Computed values

Q: What does r2SCAN+rVV10 give for Mg2TeS in R3m?
A: The rigidity modulus is 16 GPa and the elastic modulus is 44 GPa.

Q: What does r2SCAN+rVV10 with HSE06 band edges give for Ti_{Ta} in TaCu₂AgSe₄ in P-42m?
A: The no. of unpaired e⁻ (charge 0) is 1 and the no. of unpaired e⁻ (charge -1) is 0.00.